{"formula": "K2Y2NpSe6", "sg": "C2/m", "xc": "r2SCAN+rVV10", "magnetic moment per atom [μB per atom]": 0.00}
{"formula": "BaNi2F6", "sg": "P-31m", "xc": "r2SCAN+U", "remark": "the magnetic order is undecided", "largest local moment [μ_B]": 1.75, "J_s [T]": 0.34, "energetic preference for ferromagnetism over the lowest-lying alternative ordering [meV per magnetic atom]": 0.0}
{"formula": "BiIrSe", "sg": "P213", "case": "P on Se's site", "xc": "r2SCAN with HSE06 band edges", "trap level E_t − E_v (0/−1) [eV]": 0.01, "trap depth E_c − E_t (0/−1) [eV]": 1.17}
{"formula": "orthorhombic YHSe₂", "sg": "Pmn2₁", "xc": "vdW-DF3-opt1", "conduction-band effective mass [m_0]": 0.86}
{"formula": "orthorhombic Fe₂CuGe₂", "sg": "Pnma", "xc": "r2SCAN", "largest local moment [μ_B]": 2.65, "J_s [T]": 0.00, "spin polarization ratio at the Fermi energy (absolute value) [%]": 0.00, "energetic preference for ferromagnetism over the lowest-lying alternative ordering [meV per magnetic atom]": -78}
{"formula": "trigonal SrMg₂MnH₈", "sg": "P3̄m1", "xc": "r2SCAN", "E_hull [meV/atom]": 0.0, "E_coh [eV atom⁻¹]": 2.63, "density ρ [g cm⁻³]": 2.82}
{"formula": "rhombohedral ordered Sn₀.₁Ge₀.₃Si₀.₆", "sg": "R3m", "case": "biaxially strained by +1.2% in the (0001) plane", "xc": "PBEsol", "elastic strain energy [meV/atom]": 3.381, "mean in-plane stress σ_∥ (positive = tensile) [GPa]": 2.030}
{"formula": "monoclinic CaSbF₅", "sg": "Cc", "xc": "r2SCAN", "occupation n_5s per Sb atom": 1.7, "occupied Sb 5s band center relative to the valence band maximum [eV]": -4.95, "occupation n_5p per Sb atom": 1.1, "occupied Sb 5p band center relative to the valence band maximum [eV]": -3.96, "occupation n_2p per F atom": 5.7, "occupied F 2p band center relative to the valence band maximum [eV]": -3.33}
{"formula": "WMo3Se2S6", "sg": "P-6m2", "case": "at 600 K", "xc": "r2SCAN+rVV10", "κ_L along a [W m⁻¹ K⁻¹]": 49, "lattice thermal conductivity along the b axis [W m⁻¹ K⁻¹]": 49, "lattice thermal conductivity along the c axis [W m⁻¹ K⁻¹]": 0.68}
{"formula": "orthorhombic Ti₄Nb₃Pd", "sg": "Pmmm", "xc": "r2SCAN", "compression modulus [GPa]": 134}
{"formula": "orthorhombic ordered Cd₀.₅Zn₀.₅O", "sg": "Pna2₁", "xc": "r2SCAN", "elastic modulus c44 [GPa]": 27.7, "elastic modulus c55 [GPa]": 25.0, "elastic modulus c66 [GPa]": 27.5}
{"formula": "α-quartz SiO₂", "sg": "P3₂21", "case": "potassium–magnesium complex (Kᵢ–Mg_{Si})", "xc": "HSE06", "pair binding energy for Mg_{Si}′ + Kᵢ• → (Mg_{Si}-Kᵢ)× (energy released on pairing) [eV]": 1.83, "pair binding energy for Mg_{Si}′′ + Kᵢ• → (Mg_{Si}-Kᵢ)′ (energy released on pairing) [eV]": 2.61}
{"formula": "Cr2SnO5", "sg": "P21/c", "xc": "r2SCAN+U+rVV10", "density ρ [g cm⁻³]": 6.00, "ΔE vs. competing phases [meV/atom]": 16}
{"formula": "YZn2Al", "sg": "Cmcm", "xc": "r2SCAN", "remark": "metallic, and in good metals electrons carry most of the heat", "Pugh's ductility index (B/G)": 2.10, "v_l [km s⁻¹]": 4.87, "v_t [km s⁻¹]": 2.63, "mean sound speed [km s⁻¹]": 2.94, "Debye temperature θ_D [K]": 326, "κ_L,min [W m⁻¹ K⁻¹]": 0.78}
{"formula": "amorphous As28In12Se60", "xc": "r2SCAN+rVV10", "remark": "a learned potential made the glass; this method failed its lab check; its conductivities tend to be low", "Allen-Feldman thermal conductivity at 600 K [W m⁻¹ K⁻¹]": 0.167}
{"formula": "hexagonal Cu₆GeMoS₈", "sg": "P6₃mc", "case": "absolute temperature 300 K", "xc": "r2SCAN", "median phonon mean free path for heat conduction [nm]": 130, "median speed of heat-carrying phonons [km s⁻¹]": 2.2, "τ_median of heat-conducting phonons [ps]": 56}